DFT results

At the PET-MAD-S 1.6+D3(BJ) (machine-learned potential) level, In7P3AsSb3 [R3m] shows a unit cell volume (hexagonal axes, 42 atoms) of 1233 Å³. At the r2SCAN+U level, SrMn(SO4)2 [R-3] shows a unit cell volume (hexagonal axes, Z = 3) of 437.8 Å³. At the r2SCAN meta-GGA level, Li2ZrV2O5 [C2/c] shows a cell volume V (40 atoms) of 384.8 Å³. At the r2SCAN meta-GGA level, KMnO2 [I-42d] shows a cell volume V (Z = 4) of 231.5 Å³. According to N12, Cd4MgSTe4 [R3m] has a unit cell volume (hexagonal axes, 30 atoms) of 967.3 Å³. At the DFT-LDA level, Bi4Te2Se [R-3m] shows a volume of the unit cell (hexagonal axes, 21 atoms) of 661.3 Å³. At the WC level, GeSb2Te4 [R-3m] shows a unit cell volume (hexagonal axes, 21 atoms) of 621.9 Å³. According to DFT (PBEsol), CaYSeS [P4mm] has a cell volume (8 atoms) of 179.2 Å³ and a volume per atom of 22.40 Å³. According to HISS, HfRh2Ga [I4/mmm] has a unit cell volume of 120.8 Å³ and a number of atoms in the cell of 8. According to AM05, diamond cubic Si has a cell volume V (8 atoms) of 160.9 Å³ and a volume per atom of 20.11 Å³. At the PET-OMat-S (machine-learned potential) level, La2Zn5In3 [P-4m2] shows a volume of the unit cell (Z = 1) of 227.1 Å³. At the r2SCAN meta-GGA level, Cs2In2O3(O2) [C2] shows a unit cell volume (Z = 2) of 378.7 Å³. According to rVV10, CsCoS2 [R3m] has a unit-cell volume (hexagonal axes, Z = 3) of 256.3 Å³. At the r2SCAN meta-GGA level, SrPtGa2Si [I4mm] shows a cell volume V of 197.9 Å³ and a number of atoms in the cell of 10. At the DFT (PBE) level, MgZnSiO4 [Imma] shows a unit cell volume (Z = 4) of 275.7 Å³. At the r2SCAN meta-GGA level, GdRuSi2 [P2_1/m] shows a conventional cell volume of 142.7 Å³ and a number of atoms in the cell of 8.